DFT results

DFT-r2SCAN predicts that Hf3Cu2Ge3 (space group Cmcm) has a calculated band gap of 0.00 eV.

Experimentally, NaMnF3 (Pnma) has a Néel temperature of 66.2 K and a Curie-Weiss temperature of -117 K (distorted perovskite, from high-temperature susceptibility). r2SCAN+U predicts that NaMnF3 (space group Pnma) has a Neel temperature of 62 K, a mean field temperature of 87 K, a Curie Weiss temperature of -87 K, a magnon bandwidth of 9.0 meV and a fastest magnon speed of 3.3 km/s.

DFT-r2SCAN predicts that Ir2Al9 (space group P2_1/c) has a nearest neighbours (Ir–Al) of 2.46 Å.

DFT-r2SCAN gives Ag2AlBS4 (space group I-4) (+0.75% biaxial strain in the (001) plane) a lattice constant a of 5.632 Å, a lattice constant c of 9.443 Å, a density of 4.233 g/cm³, a mean distance to the nearest neighbour of 2.141 Å, a shortest distance from Al to its first shell of neighbours of 2.266 Å and a longest distance from Al to its first shell of neighbours of 2.266 Å.

DFT-r2SCAN gives SrZn(SO4)2 (space group R-3) a distance to the next valence band of 0.00 eV.

DFT-HSE06 gives CSi3 (space group C2/m) a volume of 14.9 Å³/atom.

DFT-PBEsol gives KRbAuBr3Cl (space group Pm) a lowest optical phonon at the zone centre (negative if imaginary) of 50.65 cm⁻¹.

r2SCAN+rVV10 predicts that CsRb2Ca2Br7 (space group I4/mmm) has an electrons per atom (filled shells, Cs 5p) of 6.0, a band centre from the valence band top (filled shells, Cs 5p) of -6.66 eV, an electrons per atom (filled shells, Rb 4p) of 6.0, a band centre from the valence band top (filled shells, Rb 4p) of -9.26 eV, an electrons per atom (filled shells, Br 4p) of 5.8 and a band centre from the valence band top (filled shells, Br 4p) of -1.06 eV.